DFT results

When a MoRh3 contact on Ge(111) is calculated with DFT (r2SCAN), the interface energy E_int is 0.03 J/m2.